First-principles data

Crystal & Space group & Functional & Result \\
\hline
FePS & P2/m & DFT-r2SCAN & Drude plasma energy ħΩ_p 0.96 eV; root-mean-square Fermi velocity 2.33 ×10⁵ m/s; resistivity–mean free path product (ρλ) 135 ×10⁻¹⁶ Ω m²; minimum plasma energy ħω_p 0.50 eV; largest principal value of ω$_{p}$ 1.13 eV; ρ$_{0λ}$ along the best axis 101 ×10⁻¹⁶ Ω m² \\
zirconium nickel boride Zr$_{3}$Ni$_{20}$B$_{6}$ & Fm$\bar{3}$m & DFT-r2SCAN & Drude plasma energy ħΩ_p 2.47 eV; root-mean-square Fermi velocity 1.87 ×10⁵ m/s; resistivity–mean free path product (ρλ) 16.4 ×10⁻¹⁶ Ω m² \\
intermetallic Pd$_{13}$Sn$_{2}$ & P$\bar{1}$ & DFT-r2SCAN & Drude plasma energy ħΩ_p 3.94 eV; root-mean-square Fermi velocity 3.48 ×10⁵ m/s; resistivity–mean free path product (ρλ) 13.0 ×10⁻¹⁶ Ω m²; minimum plasma energy ħω_p 3.64 eV; largest principal value of ω$_{p}$ 4.44 eV; ρ$_{0λ}$ along the best axis 10.3 ×10⁻¹⁶ Ω m² \\
PdAu6Al2 & C2/m & DFT-r2SCAN & Drude plasma energy ħΩ_p 6.21 eV; root-mean-square Fermi velocity 9.69 ×10⁵ m/s; resistivity–mean free path product (ρλ) 13.0 ×10⁻¹⁶ Ω m²; minimum plasma energy ħω_p 5.58 eV; largest principal value of ω$_{p}$ 6.67 eV; ρ$_{0λ}$ along the best axis 11.2 ×10⁻¹⁶ Ω m² \\
intermetallic LaAgZnIn & F$\bar{4}$3m & DFT-r2SCAN & Drude plasma energy ħΩ_p 5.63 eV; root-mean-square Fermi velocity 8.42 ×10⁵ m/s; resistivity–mean free path product (ρλ) 13.2 ×10⁻¹⁶ Ω m² \\
intermetallic TaNb$_{6}$Ga & Pm$\bar{3}$ & DFT-r2SCAN & Drude plasma energy ħΩ_p 3.03 eV; root-mean-square Fermi velocity 2.98 ×10⁵ m/s; resistivity–mean free path product (ρλ) 17.0 ×10⁻¹⁶ Ω m² \\
intermetallic RuPtZnAl & F$\bar{4}$3m & DFT-r2SCAN & Drude plasma energy ħΩ_p 6.15 eV; root-mean-square Fermi velocity 8.50 ×10⁵ m/s; resistivity–mean free path product (ρλ) 11.1 ×10⁻¹⁶ Ω m² \\
intermetallic WMnIr$_{2}$ & I4/mmm & DFT-r2SCAN & Drude plasma energy ħΩ_p 4.56 eV; root-mean-square Fermi velocity 4.21 ×10⁵ m/s; resistivity–mean free path product (ρλ) 10.8 ×10⁻¹⁶ Ω m²; minimum plasma energy ħω_p 3.99 eV; largest principal value of ω$_{p}$ 4.82 eV; ρ$_{0λ}$ along the best axis 9.82 ×10⁻¹⁶ Ω m² \\
Sr3In2Sn2 & C2/m & DFT-r2SCAN & Drude plasma energy ħΩ_p 2.68 eV; root-mean-square Fermi velocity 5.26 ×10⁵ m/s; resistivity–mean free path product (ρλ) 37.4 ×10⁻¹⁶ Ω m²; minimum plasma energy ħω_p 1.81 eV; largest principal value of ω$_{p}$ 3.41 eV; ρ$_{0λ}$ along the best axis 24.0 ×10⁻¹⁶ Ω m² \\
intermetallic ScPtCu$_{4}$ & F$\bar{4}$3m & DFT-r2SCAN & Drude plasma energy ħΩ_p 4.62 eV; root-mean-square Fermi velocity 3.65 ×10⁵ m/s; resistivity–mean free path product (ρλ) 10.6 ×10⁻¹⁶ Ω m² \\
ordered YMg$_{0.75}$Zn$_{0.25}$ & P4/mmm & DFT-r2SCAN & Drude plasma energy ħΩ_p 3.04 eV; root-mean-square Fermi velocity 3.40 ×10⁵ m/s; resistivity–mean free path product (ρλ) 20.3 ×10⁻¹⁶ Ω m²; minimum plasma energy ħω_p 3.02 eV; largest principal value of ω$_{p}$ 3.08 eV; ρ$_{0λ}$ along the best axis 19.8 ×10⁻¹⁶ Ω m² \\
intermetallic Mg$_{8}$Ag$_{2}$Ga & Immm & DFT-r2SCAN & Drude plasma energy ħΩ_p 5.61 eV; root-mean-square Fermi velocity 9.37 ×10⁵ m/s; resistivity–mean free path product (ρλ) 15.5 ×10⁻¹⁶ Ω m²; minimum plasma energy ħω_p 5.19 eV; largest principal value of ω$_{p}$ 6.15 eV; ρ$_{0λ}$ along the best axis 13.2 ×10⁻¹⁶ Ω m² \\
scandium zirconium nitride ScZr$_{3}$N & Pm$\bar{3}$m & DFT-r2SCAN & Drude plasma energy ħΩ_p 3.37 eV; root-mean-square Fermi velocity 3.02 ×10⁵ m/s; resistivity–mean free path product (ρλ) 13.8 ×10⁻¹⁶ Ω m² \\
Zr2TcIr & Fm-3m & DFT-r2SCAN & Drude plasma energy ħΩ_p 3.89 eV; root-mean-square Fermi velocity 6.73 ×10⁵ m/s; resistivity–mean free path product (ρλ) 23.3 ×10⁻¹⁶ Ω m² \\
intermetallic Mg$_{2}$Ag$_{8}$Sn & C2/m & DFT-r2SCAN & Drude plasma energy ħΩ_p 6.43 eV; root-mean-square Fermi velocity 10.3 ×10⁵ m/s; resistivity–mean free path product (ρλ) 12.9 ×10⁻¹⁶ Ω m²; minimum plasma energy ħω_p 6.03 eV; largest principal value of ω$_{p}$ 6.64 eV; ρ$_{0λ}$ along the best axis 12.2 ×10⁻¹⁶ Ω m² \\
Y$_{6}$TeS$_{12}$ & R$\bar{3}$ & DFT-r2SCAN & Drude plasma energy ħΩ_p 0.49 eV; root-mean-square Fermi velocity 1.27 ×10⁵ m/s; resistivity–mean free path product (ρλ) 318 ×10⁻¹⁶ Ω m²; minimum plasma energy ħω_p 0.39 eV; largest principal value of ω$_{p}$ 0.54 eV; ρ$_{0λ}$ along the best axis 284 ×10⁻¹⁶ Ω m² \\
calcium scandium magnesium oxide Ca$_{2}$ScMgO & P4/mmm & DFT-r2SCAN & Drude plasma energy ħΩ_p 2.79 eV; root-mean-square Fermi velocity 3.82 ×10⁵ m/s; resistivity–mean free path product (ρλ) 27.5 ×10⁻¹⁶ Ω m²; minimum plasma energy ħω_p 2.25 eV; largest principal value of ω$_{p}$ 3.64 eV; ρ$_{0λ}$ along the best axis 19.9 ×10⁻¹⁶ Ω m² \\
lanthanum ruthenium antimonide LaRu$_{2}$Sb$_{2}$ & I4/mmm & DFT-r2SCAN & Drude plasma energy ħΩ_p 3.54 eV; root-mean-square Fermi velocity 4.92 ×10⁵ m/s; resistivity–mean free path product (ρλ) 20.8 ×10⁻¹⁶ Ω m²; minimum plasma energy ħω_p 2.71 eV; largest principal value of ω$_{p}$ 4.79 eV; ρ$_{0λ}$ along the best axis 12.2 ×10⁻¹⁶ Ω m² \\
BaRuGa3 & Cm, #8 & DFT-r2SCAN & Drude plasma energy ħΩ_p 1.16 eV; root-mean-square Fermi velocity 2.96 ×10⁵ m/s; resistivity–mean free path product (ρλ) 125 ×10⁻¹⁶ Ω m²; minimum plasma energy ħω_p 0.61 eV; largest principal value of ω$_{p}$ 1.49 eV; ρ$_{0λ}$ along the best axis 72.8 ×10⁻¹⁶ Ω m² \\
cobalt aluminum silicide CoAlSi & F$\bar{4}$3m & DFT-r2SCAN & Drude plasma energy ħΩ_p 6.80 eV; root-mean-square Fermi velocity 6.19 ×10⁵ m/s; resistivity–mean free path product (ρλ) 6.93 ×10⁻¹⁶ Ω m² \\
lanthanum palladium selenide La$_{2}$Pd$_{2}$Se & R$\bar{3}$m & r2SCAN+rVV10 & Drude plasma energy ħΩ_p 0.84 eV; root-mean-square Fermi velocity 2.52 ×10⁵ m/s; resistivity–mean free path product (ρλ) 193 ×10⁻¹⁶ Ω m²; minimum plasma energy ħω_p 0.76 eV; largest principal value of ω$_{p}$ 0.97 eV; ρ$_{0λ}$ along the best axis 150 ×10⁻¹⁶ Ω m² \\
TlAg$_{6}$O$_{8}$(NO$_{3}$) & Fmm2 & DFT-r2SCAN & Drude plasma energy ħΩ_p 1.78 eV; root-mean-square Fermi velocity 1.91 ×10⁵ m/s; resistivity–mean free path product (ρλ) 32.0 ×10⁻¹⁶ Ω m²; minimum plasma energy ħω_p 1.72 eV; largest principal value of ω$_{p}$ 1.81 eV; ρ$_{0λ}$ along the best axis 30.5 ×10⁻¹⁶ Ω m² \\
La$_{2}$GeP & Cmcm & r2SCAN+rVV10 & Drude plasma energy ħΩ_p 2.20 eV; root-mean-square Fermi velocity 3.66 ×10⁵ m/s; resistivity–mean free path product (ρλ) 37.7 ×10⁻¹⁶ Ω m²; minimum plasma energy ħω_p 1.75 eV; largest principal value of ω$_{p}$ 2.77 eV; ρ$_{0λ}$ along the best axis 23.3 ×10⁻¹⁶ Ω m² \\
intermetallic Zr$_{4}$Au$_{2}$In$_{5}$ & P2/m & DFT-r2SCAN & Drude plasma energy ħΩ_p 3.24 eV; root-mean-square Fermi velocity 4.16 ×10⁵ m/s; resistivity–mean free path product (ρλ) 21.3 ×10⁻¹⁶ Ω m²; minimum plasma energy ħω_p 2.08 eV; largest principal value of ω$_{p}$ 4.57 eV; ρ$_{0λ}$ along the best axis 11.3 ×10⁻¹⁶ Ω m² \\